With DFT-r2SCAN, we obtain for tetragonal Rb₂TeO₄ (I4/mmm) a formation energy of -1.55 eV/atom.
Calculations on a random substitutional alloy of CuAl₀.₁₀₇B₀.₈₉₃Se₂ (I-42d) with DFT-r2SCAN yield a formation energy of -0.23 eV/atom.
With DFT-r2SCAN, we obtain for monoclinic Pb₂O₃ (P2₁/c) a formation energy of -1.09 eV/atom. Measurements on it find a formation enthalpy of -491.7 kJ/mol (298 K).
With DFT-HSE06, we obtain for orthorhombic Cs₂Te₃ (Pnma) a formation energy of -0.85 eV/atom.